Within VASP (PBEsol with hybrid band edges), MoS2–MoSe2 alloy (15% MoSe2) doped with Ti to 10^20.52 cm⁻³ and grown at 1100 °C at anion share 0.8 is found to have a solid solubility as log10(atoms/cm³) of 19.06.
GaSe (dopant: P, doping density: 10^18.35/cm³, growth: 900 °C at anion share 1) was studied in HSE06 defect and phase energies in mass-action equilibrium, where its solid solubility as log10(atoms/cm³) equals 17.64 and its dopant supersaturation equals 0.260 eV.